DFT results

Si₁₉Te₈ (R3c), P_{Te} defect by r2SCAN, against HSE06's band edges → defect's donor level, below the conduction-band bottom 0.99 eV, defect's acceptor level, above the valence-band top 0.42 eV, defect's deepest level, from the nearer band edge 0.42 eV
BeSiN₂ (Pca2₁), Fᵢ defect by r2SCAN, against HSE06's band edges → defect's donor level, below the conduction-band bottom 4.34 eV, defect's deepest level, from the nearer band edge 2.41 eV, defect's acceptor level, above the valence-band top 2.41 eV
Li5TaO5 (C2/m), Rh on Ta's site by r2SCAN, against HSE06's band edges → defect's donor level, below the conduction-band bottom 4.16 eV, defect's acceptor level, above the valence-band top 2.09 eV, defect's deepest level, from the nearer band edge 2.13 eV, peak of the defect's emission 2.23 eV, defect's classical barrier to capture 1.22 eV
Sr₉Sn₃O₂ (P3̄m1), Hᵢ defect by a hydrogen-like model (on r2SCAN's band mass) (remark: a hydrogen-like estimate) → defect's donor level, below the conduction-band bottom 0.00 eV, defect's deepest level, from the nearer band edge 0.00 eV
ErVO₄ (I4₁/a), Brᵢ defect by r2SCAN, against HSE06's band edges (remark: 4f levels left out) → defect's donor level, below the conduction-band bottom 1.46 eV, defect's acceptor level, above the valence-band top 2.97 eV, defect's deepest level, from the nearer band edge 1.46 eV